Simulation summary

formula  space group  functional  result
K2PdBr5  I4mm, No. 107  r2SCAN+rVV10  volume of the unit cell 514.6 Å³; number of formula units Z 2
FeCoPdNi  Pmmm, No. 47  DFT-PBE  volume of the unit cell (Z = 1) 49.42 Å³